HfTi3N4 (Pm-3m) by r²SCAN => share of the positive part of the expansion at 300 K that modes with a negative Grüneisen parameter cancel, by r2SCAN 0.00 %, mean linear thermal expansion at 300 K in the full quasi-harmonic approximation by r2SCAN 8.7 10⁻⁶/K, thermal stress on silicon for each kelvin (from the expansion by r2SCAN) 3.42 MPa/K
calcio-olivine (dicalcium silicate) by r²SCAN => share of the positive part of the expansion at 300 K that modes with a negative Grüneisen parameter cancel, by r2SCAN 7 %, mean linear thermal expansion at 300 K in the full quasi-harmonic approximation by r2SCAN 8.2 10⁻⁶/K, mismatch between 5 × 10⁻⁶/K and the mean linear thermal expansion from 300 to 1000 K by r2SCAN 4.4 10⁻⁶/K [experiment: Ca2SiO4 (β, P21/c): linear thermal expansion coefficient = 14.4 10⁻⁶/K (298 to 1273 K)]
hexagonal palladium silicide by r²SCAN => share of the positive part of the expansion at 300 K that modes with a negative Grüneisen parameter cancel, by r2SCAN 0.00 %, mean linear thermal expansion at 300 K in the full quasi-harmonic approximation by r2SCAN 18.5 10⁻⁶/K [experiment: linear thermal expansion coefficient = 15.5 10⁻⁶/K]
Be2GeO4 (P21/c) by r²SCAN => share of the positive part of the expansion at 300 K that modes with a negative Grüneisen parameter cancel, by r2SCAN 1 %, mean linear thermal expansion at 300 K in the full quasi-harmonic approximation by r2SCAN 4.5 10⁻⁶/K